Calculated properties

r2SCAN gives monoclinic La₂C₂S in C2/c, monoclinic a G-modulus of 41.8 GPa, a tensile modulus of 107 GPa, a Poisson's ratio of 0.28, a calculated density of 5.33 g/cc, a hydrostatic bulk modulus of 80.6 GPa and a universal anisotropic index of 1.1.
r2SCAN+rVV10 gives TlLaTe2 in R-3m a G-modulus of 18 GPa and a tensile modulus of 46 GPa.
r2SCAN predicts that hexagonal BaPd₆In₄ in P6̄m2, hexagonal has a G-modulus of 21.1 GPa, a tensile modulus of 59.3 GPa, a Poisson's ratio of 0.40, a calculated density of 9.28 g/cc, a hydrostatic bulk modulus of 101 GPa and a universal anisotropic index of 0.19.
r2SCAN+U predicts that monoclinic Mg(VO)₂(PO₄)₂ in C2/m, monoclinic has a G-modulus of 52 GPa and a tensile modulus of 136 GPa.
r2SCAN predicts that HgMoO4 in I41/a has a G-modulus of 13 GPa and a tensile modulus of 37 GPa.
r2SCAN+rVV10 predicts that orthorhombic SbTe₂ in Cmce, orthorhombic has a G-modulus of 12.3 GPa, a tensile modulus of 33.6 GPa, a Poisson's ratio of 0.37, a calculated density of 6.63 g/cc, a hydrostatic bulk modulus of 38.8 GPa and a universal anisotropic index of 1.8.
r2SCAN gives trigonal Hf₃TiAs₂P₂ in P3m1, trigonal a G-modulus of 86.6 GPa, a tensile modulus of 216 GPa, a Poisson's ratio of 0.25, a calculated density of 9.11 g/cc, a hydrostatic bulk modulus of 141 GPa and a universal anisotropic index of 0.63.
r2SCAN gives Sr13Pt2 in P-1 a G-modulus of 8.6 GPa, a tensile modulus of 21.4 GPa, a Poisson's ratio of 0.25, a calculated density of 3.41 g/cc, a hydrostatic bulk modulus of 14.2 GPa and a universal anisotropic index of 0.67.
r2SCAN gives rhombohedral Rb₈Tl₁₁ in R3̄c, rhombohedral a G-modulus of 6.7 GPa, a tensile modulus of 16.6 GPa, a Poisson's ratio of 0.23, a calculated density of 5.89 g/cc, a hydrostatic bulk modulus of 10.4 GPa and a universal anisotropic index of 0.10.
r2SCAN predicts that Ta6NbMo2 in C2/m has a G-modulus of 66.0 GPa, a tensile modulus of 179 GPa, a Poisson's ratio of 0.36, a calculated density of 14.5 g/cc, a hydrostatic bulk modulus of 211 GPa and a universal anisotropic index of 0.18.
r2SCAN gives cubic TiNbMo₂ in Fm3̄m, cubic a G-modulus of 39.0 GPa, a tensile modulus of 110 GPa, a Poisson's ratio of 0.41, a calculated density of 8.54 g/cc, a hydrostatic bulk modulus of 202 GPa and a universal anisotropic index of 1.1.
r2SCAN predicts that cubic LiBa₄Ir₃N₆ in Im3̄m, cubic has a G-modulus of 26 GPa and a tensile modulus of 67 GPa.
r2SCAN+rVV10 predicts that SrGa2Te4 in Cccm has a G-modulus of 17.9 GPa, a tensile modulus of 44.3 GPa, a Poisson's ratio of 0.24, a calculated density of 5.33 g/cc, a hydrostatic bulk modulus of 27.9 GPa and a universal anisotropic index of 0.43.
In experiments on Cu2CdSiS4 (Pmn21), the density is 4.2621 g/cm³ (low-temperature, orthorhombic, X-ray density). r2SCAN predicts that Cu2CdSiS4 in Pmn21 has a G-modulus of 30.7 GPa, a tensile modulus of 81.7 GPa, a Poisson's ratio of 0.33, a calculated density of 4.30 g/cc, a hydrostatic bulk modulus of 80.0 GPa and a universal anisotropic index of 0.24.
r2SCAN predicts that tetragonal Mn₅FeCo₄ in P4/mmm, tetragonal has a G-modulus of 97.3 GPa, a tensile modulus of 245 GPa, a Poisson's ratio of 0.26, a calculated density of 7.92 g/cc, a hydrostatic bulk modulus of 170 GPa and a universal anisotropic index of 0.32.
r2SCAN predicts that triclinic W₂Al₃Ge in P1, triclinic has a G-modulus of 103 GPa, a tensile modulus of 259 GPa, a Poisson's ratio of 0.26, a calculated density of 9.61 g/cc, a hydrostatic bulk modulus of 180 GPa and a universal anisotropic index of 0.89.
r2SCAN predicts that rhombohedral RhPt₂Au in R3̄m, rhombohedral has a G-modulus of 61.9 GPa, a tensile modulus of 169 GPa, a Poisson's ratio of 0.37, a calculated density of 18.4 g/cc, a hydrostatic bulk modulus of 213 GPa and a universal anisotropic index of 0.95.
r2SCAN gives hexagonal Ca₃CuIn₃Sn₂ in P6̄2m, hexagonal a G-modulus of 32.5 GPa, a tensile modulus of 80.1 GPa, a Poisson's ratio of 0.23, a calculated density of 5.58 g/cc, a hydrostatic bulk modulus of 50.0 GPa and a universal anisotropic index of 0.13.
r2SCAN predicts that rhombohedral Sr₂PdSe in R3̄m, rhombohedral has a G-modulus of 23 GPa and a tensile modulus of 58 GPa.
r2SCAN predicts that tetragonal Hf₂Fe₂RhIrAl₂ in P4̄m2, tetragonal has a G-modulus of 124 GPa, a tensile modulus of 311 GPa, a Poisson's ratio of 0.25, a calculated density of 11.8 g/cc, a hydrostatic bulk modulus of 207 GPa and a universal anisotropic index of 0.00.
PBEsol predicts that rhombohedral MnFe₃Si₄ in R3, rhombohedral has a G-modulus of 147 GPa and a tensile modulus of 367 GPa.
Experimentally, K2MnCl6 (Fm-3m) has a density of 2.56 g/cm³ (K2PtCl6 type, powder, X-ray density). r2SCAN+U predicts that cubic potassium hexachloromanganate(IV) in Fm3̄m, cubic has a G-modulus of 9.4 GPa, a tensile modulus of 24.0 GPa, a Poisson's ratio of 0.27, a calculated density of 2.51 g/cc, a hydrostatic bulk modulus of 17.3 GPa and a universal anisotropic index of 0.37.
r2SCAN gives monoclinic Ba₂Sr(BO₃)₂ in C2/m, monoclinic a G-modulus of 34.0 GPa, a tensile modulus of 89.5 GPa, a Poisson's ratio of 0.32, a calculated density of 4.93 g/cc, a hydrostatic bulk modulus of 76.4 GPa and a universal anisotropic index of 1.4.
r2SCAN+rVV10 gives orthorhombic MgGaF₅ in C222₁, orthorhombic a G-modulus of 49 GPa and a tensile modulus of 126 GPa.
r2SCAN gives rhombohedral LaIr₁₂B₆ in R3̄m, rhombohedral a G-modulus of 79.7 GPa, a tensile modulus of 219 GPa, a Poisson's ratio of 0.37, a calculated density of 16.9 g/cc, a hydrostatic bulk modulus of 289 GPa and a universal anisotropic index of 1.8.
r2SCAN predicts that orthorhombic Sc₇SiS₅ in Cmcm, orthorhombic has a G-modulus of 55.9 GPa, a tensile modulus of 141 GPa, a Poisson's ratio of 0.27, a calculated density of 3.48 g/cc, a hydrostatic bulk modulus of 100 GPa and a universal anisotropic index of 0.32.
r2SCAN gives orthorhombic Y₂PtSi in Amm2, orthorhombic a G-modulus of 42.9 GPa, a tensile modulus of 112 GPa, a Poisson's ratio of 0.31, a calculated density of 7.46 g/cc, a hydrostatic bulk modulus of 97.6 GPa and a universal anisotropic index of 0.51.
r2SCAN predicts that cubic Ni₂₄Ru₃OsZn₄ in Pm3̄m, cubic has a G-modulus of 95 GPa and a tensile modulus of 247 GPa.
r2SCAN predicts that orthorhombic Gd₂Co₂Al in Immm, orthorhombic has a G-modulus of 30.3 GPa, a tensile modulus of 80.7 GPa, a Poisson's ratio of 0.33, a calculated density of 7.94 g/cc, a hydrostatic bulk modulus of 78.0 GPa and a universal anisotropic index of 0.22.
r2SCAN gives monoclinic Ca₂AgAl in P2₁/m, monoclinic a G-modulus of 13.9 GPa, a tensile modulus of 36.9 GPa, a Poisson's ratio of 0.33, a calculated density of 3.20 g/cc, a hydrostatic bulk modulus of 35.9 GPa and a universal anisotropic index of 1.2.
r2SCAN predicts that BiAl2S4 in P4/nnc has a G-modulus of 21.1 GPa, a tensile modulus of 49.5 GPa, a Poisson's ratio of 0.17, a calculated density of 3.75 g/cc, a hydrostatic bulk modulus of 23.6 GPa and a universal anisotropic index of 1.1.
r2SCAN+D4 gives orthorhombic silicon monoselenide in Pnma, orthorhombic a G-modulus of 18 GPa and a tensile modulus of 44 GPa.